First-principles data

monoclinic Pt5PdB3 [C2/m, monoclinic]
functional: r²SCAN
worst-axis ρ_0λ: 27.2 ×10⁻¹⁶ Ω m²

Ir4Zn2GaGe [P4/mmm]
functional: r²SCAN
worst-axis ρ_0λ: 17.9 ×10⁻¹⁶ Ω m²

ZrIn [P4/mmm]
functional: r²SCAN
worst-axis ρ_0λ: 17.1 ×10⁻¹⁶ Ω m²

orthorhombic In3Zr3Sc2 [Pmmm, orthorhombic]
functional: r²SCAN
worst-axis ρ_0λ: 32.0 ×10⁻¹⁶ Ω m²

trigonal PtNiSr6 [P-31c, trigonal]
functional: r²SCAN
worst-axis ρ_0λ: 52.5 ×10⁻¹⁶ Ω m²
charge-current spin polarization P_j: 2 %

AgMgIn4Se8 [R3m]
functional: r²SCAN+rVV10
worst-axis ρ_0λ: 39.7 ×10⁻¹⁶ Ω m²

Bi2InS4 [Pbam]
functional: r²SCAN
worst-axis ρ_0λ: 38.5 ×10⁻¹⁶ Ω m²

orthorhombic Sr2BaAs6 [Cmmm, orthorhombic]
functional: r²SCAN+rVV10
worst-axis ρ_0λ: 40.7 ×10⁻¹⁶ Ω m²

hexagonal Al4Ni2Sc3 [P-6, hexagonal]
functional: r²SCAN
worst-axis ρ_0λ: 90.2 ×10⁻¹⁶ Ω m²

orthorhombic In2AgLa [Cmcm, orthorhombic]
functional: r²SCAN
worst-axis ρ_0λ: 40.9 ×10⁻¹⁶ Ω m²

orthorhombic Ir3Ru2Gd2B4 [Fmmm, orthorhombic]
functional: r²SCAN
worst-axis ρ_0λ: 20.5 ×10⁻¹⁶ Ω m²
charge-current spin polarization P_j: 10 %

orthorhombic PtSrGeSi [Cmcm, orthorhombic]
functional: r²SCAN
worst-axis ρ_0λ: 39.2 ×10⁻¹⁶ Ω m²

tetragonal Co2ErGe2 [I4/mmm, tetragonal]
functional: r²SCAN
worst-axis ρ_0λ: 19.2 ×10⁻¹⁶ Ω m²

orthorhombic Ga3Cu2Hf [Cmmm, orthorhombic]
functional: r²SCAN
worst-axis ρ_0λ: 22.7 ×10⁻¹⁶ Ω m²

orthorhombic In2AuPt2MgLa3 [Amm2, orthorhombic]
functional: r²SCAN
worst-axis ρ_0λ: 30.5 ×10⁻¹⁶ Ω m²

tetragonal Ga8NiLa2 [P4/mmm, tetragonal]
functional: r²SCAN
worst-axis ρ_0λ: 31.7 ×10⁻¹⁶ Ω m²

orthorhombic AlNiTi [Amm2, orthorhombic]
functional: r²SCAN
worst-axis ρ_0λ: 21.4 ×10⁻¹⁶ Ω m²
charge-current spin polarization P_j: -34 %

orthorhombic Cu5MgSc6 [Cmmm, orthorhombic]
functional: r²SCAN
worst-axis ρ_0λ: 13.5 ×10⁻¹⁶ Ω m²

monoclinic PtCoTe4 [C2/m, monoclinic]
functional: r²SCAN+rVV10
worst-axis ρ_0λ: 38.1 ×10⁻¹⁶ Ω m²

tetragonal RhNiCa2Si2 [P-4m2, tetragonal]
functional: r²SCAN
worst-axis ρ_0λ: 25.1 ×10⁻¹⁶ Ω m²
charge-current spin polarization P_j: 12 %

tetragonal Pt9V2Sc [P4/mmm, tetragonal]
functional: r²SCAN
worst-axis ρ_0λ: 18.0 ×10⁻¹⁶ Ω m²
charge-current spin polarization P_j: -8 %

orthorhombic Rh5Ni [Pmmm, orthorhombic]
functional: r²SCAN
worst-axis ρ_0λ: 10.9 ×10⁻¹⁶ Ω m²

tetragonal Ir3CoSc2Si4 [P-4m2, tetragonal]
functional: r²SCAN
worst-axis ρ_0λ: 29.7 ×10⁻¹⁶ Ω m²

orthorhombic Pd6Sr2PTe [Pmmn, orthorhombic]
functional: r²SCAN
worst-axis ρ_0λ: 63.4 ×10⁻¹⁶ Ω m²